Simulation summary

Mg5Te4Se (space group P3m1) / r2SCAN meta-GGA / ordinary index of refraction n_o (E ⊥ c): 2.196 / index of refraction for c-polarized light: 2.220
monoclinic In3AsP2 (space group Cc) / r2SCAN meta-GGA / n for E ∥ (θ = 73° from z, φ = 0° from x): 3.238 / n_b: 3.238 / n for E ∥ (θ = 17° from z, φ = 180° from x): 3.239
rhombohedral ZrLa2SrO6 (space group R3) / r2SCAN meta-GGA / ordinary index of refraction n_o (E ⊥ c): 2.039 / index of refraction for c-polarized light: 1.981
monoclinic Ag2SiSe3 (space group Cc) / r2SCAN and r2SCAN+rVV10 / n for E ∥ (θ = 81° from z, φ = 180° from x): 2.593 / n for E ∥ (θ = 9° from z, φ = 0° from x): 2.837 / n_b: 2.881
DyAl3Cl12 (space group P3112) / r2SCAN and r2SCAN+rVV10 / ordinary index of refraction n_o (E ⊥ c): 1.584 / index of refraction for c-polarized light: 1.567
orthorhombic La3AsO6 (space group Cmc21) / r2SCAN meta-GGA / refractive index n_a (E ∥ a): 2.022 / n_b: 2.018 / index of refraction for c-polarized light: 1.979